Calculated properties

Task: estimate the r2SCAN result for Y$_{5}$Cu$_{4}$In (P4/mmm, #123).
Answer: formation energy -0.3 eV/atom

Task: estimate the r2SCAN result for Sc$_{2}$ZrN$_{2}$ (Immm, #71).
Answer: formation energy -1.7 eV/atom